Simulation summary

Ga$_4$SrTe$_7$ (Pmn2$_1$, no. 31) / r2SCAN + SOC / spin splitting of the valence band: 0.00 meV / spin-splitting coefficient α$_{VB}$: 0.09 eV Å / CB spin splitting: 28 meV
K2AlHF4 (P4/mmm) / r2SCAN + SOC / spin splitting of the valence band: 0.00 meV / spin-splitting coefficient α$_{VB}$: 0.00 eV Å / CB spin splitting: 0.00 meV / spin-splitting parameter α of the conduction band: 0.00 eV Å
Ac$_2$PH$_2$I (P-3m1, no. 164) / r2SCAN + SOC / spin splitting of the valence band: 0.00 meV / spin-splitting coefficient α$_{VB}$: 0.00 eV Å / CB spin splitting: 0.00 meV / spin-splitting parameter α of the conduction band: 0.00 eV Å
V$_3$Ca$_7$N$_9$ (P2$_1$/m, no. 11) / r2SCAN + SOC / spin splitting of the valence band: 0.00 meV / spin-splitting coefficient α$_{VB}$: 0.00 eV Å / CB spin splitting: 0.00 meV / spin-splitting parameter α of the conduction band: 0.00 eV Å
SrMoON2 (Pmc21) / r2SCAN + SOC / spin splitting of the valence band: 0.00 meV / CB spin splitting: 3 meV / spin-splitting parameter α of the conduction band: 0.14 eV Å
C8H8Br2N2OSTe (P-1) / r2SCAN + SOC / spin splitting of the valence band: 0.00 meV / spin-splitting coefficient α$_{VB}$: 0.00 eV Å / CB spin splitting: 0.00 meV / spin-splitting parameter α of the conduction band: 0.00 eV Å
C$_{17}$H$_{14}$O$_6$S (P-1, no. 2) / r2SCAN + SOC / spin splitting of the valence band: 0.00 meV / spin-splitting coefficient α$_{VB}$: 0.00 eV Å / CB spin splitting: 0.00 meV / spin-splitting parameter α of the conduction band: 0.00 eV Å
YLa$_3$Se$_6$ (R-3, no. 148) / r2SCAN + SOC / spin splitting of the valence band: 0.00 meV / spin-splitting coefficient α$_{VB}$: 0.00 eV Å / CB spin splitting: 0.00 meV / spin-splitting parameter α of the conduction band: 0.00 eV Å
C9H11Cl3N2O5 (P-1) / r2SCAN + SOC / spin splitting of the valence band: 0.00 meV / spin-splitting coefficient α$_{VB}$: 0.00 eV Å / CB spin splitting: 0.00 meV / spin-splitting parameter α of the conduction band: 0.00 eV Å
PaO$_5$P (C2/c, no. 15) / r2SCAN + SOC / spin splitting of the valence band: 0.00 meV / spin-splitting coefficient α$_{VB}$: 0.00 eV Å / CB spin splitting: 0.00 meV / spin-splitting parameter α of the conduction band: 0.00 eV Å
Sn$_2$PtNiTi$_2$ (Pm, no. 6) / r2SCAN + SOC / spin splitting of the valence band: 0.00 meV / CB spin splitting: 10 meV / spin-splitting parameter α of the conduction band: 0.16 eV Å
ZrNa$_2$I$_6$ (R-3, no. 148) / r2SCAN + SOC / spin splitting of the valence band: 0.00 meV / spin-splitting coefficient α$_{VB}$: 0.00 eV Å / CB spin splitting: 0.00 meV / spin-splitting parameter α of the conduction band: 0.00 eV Å
V$_2$MgSr$_3$O$_9$ (P-3m1, no. 164) / r2SCAN + SOC / spin splitting of the valence band: 0.00 meV / spin-splitting coefficient α$_{VB}$: 0.00 eV Å / CB spin splitting: 0.00 meV / spin-splitting parameter α of the conduction band: 0.00 eV Å
C9H10N4O3 (P-1) / r2SCAN + SOC / spin splitting of the valence band: 0.00 meV / spin-splitting coefficient α$_{VB}$: 0.00 eV Å / CB spin splitting: 0.00 meV / spin-splitting parameter α of the conduction band: 0.00 eV Å
Fr$_2$PoCl$_6$ (Fm-3m, no. 225) / r2SCAN + SOC / spin splitting of the valence band: 0.00 meV / spin-splitting coefficient α$_{VB}$: 0.00 eV Å / CB spin splitting: 0.00 meV / spin-splitting parameter α of the conduction band: 0.00 eV Å
UCa$_2$K$_2$Se$_6$ (C2/m, no. 12) / r2SCAN + SOC / spin splitting of the valence band: 0.00 meV / spin-splitting coefficient α$_{VB}$: 0.00 eV Å / CB spin splitting: 0.00 meV / spin-splitting parameter α of the conduction band: 0.00 eV Å
SiTe$_2$ (Ibam, no. 72) / r2SCAN + SOC / spin splitting of the valence band: 0.00 meV / spin-splitting coefficient α$_{VB}$: 0.00 eV Å / CB spin splitting: 0.00 meV / spin-splitting parameter α of the conduction band: 0.00 eV Å
Te2SO7 (Pmn21) / r2SCAN + SOC / spin splitting of the valence band: 0.00 meV / CB spin splitting: 1 meV
MoTlRbO$_4$ (P2$_1$/m, no. 11) / r2SCAN + SOC / spin splitting of the valence band: 0.00 meV / spin-splitting coefficient α$_{VB}$: 0.00 eV Å / CB spin splitting: 0.00 meV / spin-splitting parameter α of the conduction band: 0.00 eV Å
La$_2$PbF$_8$ (C2/m, no. 12) / r2SCAN + SOC / spin splitting of the valence band: 0.00 meV / spin-splitting coefficient α$_{VB}$: 0.00 eV Å / CB spin splitting: 0.00 meV / spin-splitting parameter α of the conduction band: 0.00 eV Å
LaSbO$_2$Se (Cmcm, no. 63) / r2SCAN + SOC / spin splitting of the valence band: 0.00 meV / spin-splitting coefficient α$_{VB}$: 0.00 eV Å / CB spin splitting: 0.00 meV / spin-splitting parameter α of the conduction band: 0.00 eV Å
B$_2$S$_2$O$_9$ (C2, no. 5) / r2SCAN + SOC / spin splitting of the valence band: 7 meV / CB spin splitting: 0.00 meV
CaCu2O4 (Pmna) / r2SCAN + SOC / spin splitting of the valence band: 0.00 meV / spin-splitting coefficient α$_{VB}$: 0.00 eV Å / CB spin splitting: 0.00 meV / spin-splitting parameter α of the conduction band: 0.00 eV Å
GaAgSe$_2$ (P-4m2, no. 115) / r2SCAN + SOC / spin splitting of the valence band: 0.00 meV / spin-splitting coefficient α$_{VB}$: 0.29 eV Å / CB spin splitting: 0.00 meV / spin-splitting parameter α of the conduction band: 0.41 eV Å
RbGaAs (C2/m) / r2SCAN + SOC / spin splitting of the valence band: 0.00 meV / spin-splitting coefficient α$_{VB}$: 0.00 eV Å / CB spin splitting: 0.00 meV / spin-splitting parameter α of the conduction band: 0.00 eV Å
CuNbF6 (R-3) / r2SCAN + SOC / spin splitting of the valence band: 0.00 meV / spin-splitting coefficient α$_{VB}$: 0.00 eV Å / CB spin splitting: 0.00 meV / spin-splitting parameter α of the conduction band: 0.00 eV Å
β-GeSe$_2$ (P2$_1$/c, no. 14) / r2SCAN + SOC / spin splitting of the valence band: 0.00 meV / spin-splitting coefficient α$_{VB}$: 0.00 eV Å / CB spin splitting: 0.00 meV / spin-splitting parameter α of the conduction band: 0.00 eV Å
Rb$_2$TeBr$_4$F$_2$ (C2/m, no. 12) / r2SCAN + SOC / spin splitting of the valence band: 0.00 meV / spin-splitting coefficient α$_{VB}$: 0.00 eV Å / CB spin splitting: 0.00 meV / spin-splitting parameter α of the conduction band: 0.00 eV Å
InBa$_2$TlO$_5$ (Ima2, no. 46) / r2SCAN + SOC / spin splitting of the valence band: 0.00 meV / CB spin splitting: 0.00 meV / spin-splitting parameter α of the conduction band: 0.06 eV Å
FrAlP2S7 (C2) / r2SCAN + SOC / spin splitting of the valence band: 5 meV / spin-splitting coefficient α$_{VB}$: 0.09 eV Å / CB spin splitting: 8 meV
Sn$_4$OSe$_3$ (Pmn2$_1$, no. 31) / r2SCAN + SOC / spin splitting of the valence band: 0.00 meV / CB spin splitting: 16 meV / spin-splitting parameter α of the conduction band: 0.16 eV Å
TlHIF7 (P-1) / r2SCAN + SOC / spin splitting of the valence band: 0.00 meV / spin-splitting coefficient α$_{VB}$: 0.00 eV Å / CB spin splitting: 0.00 meV / spin-splitting parameter α of the conduction band: 0.00 eV Å